First-principles data

| Formula | Space group | Theory | Result |
|---|---|---|---|
| monoclinic BaAgSbSe$_{3}$ | C2/c, No. 15 | r2SCAN+rVV10 | energy above hull (E$_{hull}$) 6 meV per atom; cohesive energy 3.70 eV/atom; density 5.72 g/cc; energy of formation including the spin-orbit interaction -0.978 eV/atom |
| rhombohedral AgCu(SO$_{4}$)$_{2}$ | R-3, No. 148 | r2SCAN+U | energy above hull (E$_{hull}$) 78 meV per atom; density 4.41 g/cc |
| triclinic C$_{13}$H$_{12}$Cl$_{2}$FeN$_{3}$O$_{3}$ | P-1, No. 2 | r2SCAN+rVV10 | energy above hull (E$_{hull}$) 240 meV per atom; cohesive energy 4.97 eV/atom; density 1.78 g/cc |
| monoclinic Tl$_{2}$Pb$_{3}$HfSe$_{6}$ | C2/m, No. 12 | r2SCAN+rVV10 | energy above hull (E$_{hull}$) 48 meV per atom; cohesive energy 3.88 eV/atom; density 8.16 g/cc; energy of formation including the spin-orbit interaction -0.735 eV/atom |
| CuCd2Cl6 | C2/m | r2SCAN+rVV10 | energy above hull (E$_{hull}$) 37 meV per atom; cohesive energy 2.81 eV/atom; density 3.97 g/cc |
| trigonal Pb$_{3}$Mn$_{5}$V$_{2}$O$_{16}$ | P-3m1, No. 164 | r2SCAN+U | energy above hull (E$_{hull}$) 0.0 meV per atom; density 6.43 g/cc; energy of formation including the spin-orbit interaction -1.962 eV/atom |
| monoclinic CsPu$_{2}$F$_{8}$ | C2/m, No. 12 | r2SCAN | energy above hull (E$_{hull}$) 0.0 meV per atom; cohesive energy 5.20 eV/atom; density 7.10 g/cc; energy of formation including the spin-orbit interaction -3.898 eV/atom |
| trigonal NaLiOsCl$_{6}$ | P-31c, No. 163 | r2SCAN | energy above hull (E$_{hull}$) 10 meV per atom; cohesive energy 3.33 eV/atom; density 3.46 g/cc; energy of formation including the spin-orbit interaction -1.283 eV/atom |